First-principles data

Calculations on Sr4AgAu3Bi4 (space group P-43m) with SevenNet-l3i5 (machine-learned potential) yield a unit cell volume (Z = 1) of 371.5 Å³.
Calculations on Tc₆Ru₂H (space group Fm-3m, #225) with r2SCAN yield a unit cell volume of 460.1 Å³ and a number of atoms in the cell of 36.
With r2SCAN, we obtain for RbCON₄H (space group P-1, #2) a volume of the unit cell (16 atoms) of 223.8 Å³.
Calculations on Li₄OBr₂ (space group I4/mmm, #139) with r2SCAN yield a unit-cell volume of 208.7 Å³, a number of formula units Z of 2 and a volume per atom of 14.91 Å³.
With LDA, we obtain for Ag₃In₅Sn₃Sb (space group Amm2, #38) a unit cell volume (Z = 2) of 601.7 Å³.
Calculations on NbCoSi (space group F-43m, #216) with PBEsol yield a volume of the unit cell (12 atoms) of 172.9 Å³.
With HSE06, we obtain for HgSnGeAsP (space group Pm, #6) a cell volume V of 125.9 Å³, a number of formula units Z of 1 and a volume per atom of 25.18 Å³.
Calculations on C₆H₂O₂Br₄ (space group P2₁/c, #14) with r²SCAN+rVV10 yield a unit cell volume of 443.5 Å³ and a number of formula units Z of 2.
With PBE, we obtain for InAlO3 (space group R-3c) a unit-cell volume (hexagonal axes, 30 atoms) of 310.6 Å³.
With PET-OMAD-S (machine-learned potential), we obtain for Y₆PdCu₅ (space group Cmmm, #65) a conventional cell volume of 484.4 Å³ and a number of formula units Z of 2.
With r²SCAN+U, we obtain for Mn₃TiO₆ (space group R3, #146) a unit cell volume (hexagonal axes, 30 atoms) of 317.4 Å³.
With r²SCANh, we obtain for SrCaFeNbO₆ (space group C2/c, #15) a cell volume of 964.0 Å³ and a number of formula units Z of 8.